{"formula": "CaMg2CrN4", "sg": "Pmn21", "xc": "r²SCAN", "modulus of rigidity (G) [GPa]": 49.5, "Young modulus [GPa]": 131, "transverse contraction ratio": 0.32, "calculated density [g cm⁻³]": 3.13, "bulk modulus under hydrostatic loading [GPa]": 118, "Ranganathan–Ostoja-Starzewski anisotropy index": 0.74}
{"formula": "SnZnP2O7", "sg": "P-1", "case": "Mössbauer signal from 119Sn nuclei", "xc": "r²SCAN", "Sn IS vs. CaSnO3 or SnO2 [mm/s]": 3.38, "Sn Mössbauer ΔEQ [mm/s]": 1.81, "EFG Vzz (Sn) [×10²¹ V/m²]": -20.4, "quadrupole asymmetry parameter for tin": 0.66}